Within LDA, Cd4S2SeTe in Amm2 is found to have a unit-cell volume of 425.6 Å³ and a number of formula units Z of 2.
ErGeS in P4/nmm was studied in MACE-MPA-0 (machine-learned potential), where its cell volume equals 124.2 Å³ and its number of formula units Z equals 2.